Crystal	Symmetry	Method	Result
Ni2KSe2	I4/mmm	DFT-r2SCAN	unit cell volume 199.5 Å³; number of atoms in the cell 10; volume per atom 19.95 Å³
Cr2Tb2C3	C2/m	DFT-r2SCAN	cell volume (Z = 2) 189.8 Å³
La3NOS2	C2/m	MACE-MPA-0 (machine-learned potential)	cell volume (28 atoms) 649.0 Å³
Bi3Lu4	I-43d	r2SCAN+rVV10	cell volume 763.0 Å³; number of formula units Z 4; volume per atom 27.25 Å³